Simulation summary

Mg3RuRh2In3 [P-62m] by DFT (r2SCAN) -> energy above the convex hull 110 meV atom⁻¹, E_coh 3.57 eV atom⁻¹, electronic DOS g(E_F) 0.38 per eV per atom, bare Sommerfeld coefficient 8.01 mJ/(mol K²), density 7.49 g/cc
Rh₂Ta₅V [P4̄m2, #115] by DFT (r2SCAN) -> energy above the convex hull 26 meV atom⁻¹, E_coh 7.26 eV atom⁻¹, electronic DOS g(E_F) 0.42 per eV per atom, bare Sommerfeld coefficient 8.00 mJ/(mol K²), density 14.69 g/cc, formation energy E_f calculated with spin–orbit coupling (SOC) -0.342 eV atom⁻¹